DFT results

When palmierite-type Ba3(PO4)2 is calculated with HSE, the total magnetic moment per formula unit is 0.00 μB.
We ran r2SCAN+rVV10 on Ge3AsP2 (C2/m) and found that its total magnetic moment per formula unit is 0.00 μB.
When MnCoPt2Pd2Ni10 (I4/mmm, #139) is calculated with r²SCAN (remark: another spin order may be lower), the total magnetic moment per formula unit is 14.30 μB.
When Zn13Sb10 (C2, #5) is calculated with r²SCAN, the total magnetic moment per formula unit is 0.00 μB.